Compound; Space group; Theory; Asymptotic Curie temperature [K]
Mg5MnSe6; C2/m; r²SCAN; -39
O24P6Sb3V; P1; r2SCAN+U; -0.35
Na2Ag3F8; P-1; r²SCAN; 2.0
GdNa9S12Si4; C2; r²SCAN; -0.18
NiO2Rb3; P4_12_12; r²SCAN; 0.43
Fe2Ge3; R-3c; r²SCAN; -713
Ba3Mo2O9Sc; Cm; r2SCAN+U; -6.9
Na2Cr(CO3)(PO4); P21/m; r2SCAN+U; -8.8
CaGeMn; P4/nmm; r²SCAN; -1880